We ran r2SCAN on amorphous Mg0.9Ta0.1O0.84N0.21 on GaN (remark: a learned potential made the glass) and found that its density ρ of the insulating film is 3.829 g/cc and its ε∞ of the gate dielectric is 3.405.